Simulation summary

NiPt3Si8 in Pm-3m | LDA | density of states N(E) averaged over approximately E_F ± 0.4 eV: 0.339 states/eV per atom
Ca27SnC27Se8 in P-6m2, hexagonal | B3LYP (remark: the magnetic order is undecided) | largest local moment: 0.65 Bohr magnetons | magnetization: 0.02 T
NiPd3 in I4/mmm | r²SCAN | energy above the ground-state hull: 38 meV/atom | cohesive energy (E_coh): 4.22 eV per atom | ρ_calc: 11.12 g/cm3
F-43m ZnTe(110) on I-42d CuInTe2(110) | HSE06 | VBO (ZnTe − CuInTe2): -0.42 eV
Ba3LaIrO6 in R-3c, rhombohedral, holes in the valence band | HSE06+SOC (remark: The holes are so heavy that they may hop rather than move in bands, which the calculation assumes) | S at carrier concentration 1e+18 cm⁻³ and T = 600 K: 776 μV K⁻¹ | S at carrier concentration 1e+19 cm⁻³ and T = 600 K: 578 μV K⁻¹ | S at carrier concentration 1e+20 cm⁻³ and T = 600 K: 378 μV K⁻¹ | S at carrier concentration 1e+21 cm⁻³ and T = 600 K: 174 μV K⁻¹
calcium indium oxide in Fd-3m, cubic, N dopant on an O site | r2SCAN with HSE06 band edges | number of singly occupied orbitals in the +1 charge state: 2 | number of singly occupied orbitals in the 0 charge state: 1 | number of singly occupied orbitals in the -1 charge state: 0.00
lithium hexahydroxostannate in P21/c, monoclinic, negative charge carriers (e⁻) | HSE06+SOC | S at carrier concentration 1e+18 cm⁻³ and T = 300 K: -403 μV K⁻¹ | S at carrier concentration 1e+19 cm⁻³ and T = 300 K: -212 μV K⁻¹ | S at carrier concentration 1e+20 cm⁻³ and T = 300 K: -66 μV K⁻¹
Na3Tl3FeO8 in C2/m | r²SCAN | density-of-states mass of conduction electrons: 0.49 mₑ | effective density of states in the conduction band at 300 K: 8.6e+18 cm⁻³ | CB1–CB2 separation within the CBM spin channel: 0.58 eV | valence-band hole effective mass: 2.5 mₑ | hole DOS mass m_dh: 3.7 mₑ | effective density of states in the valence band at 300 K: 1.8e+20 cm⁻³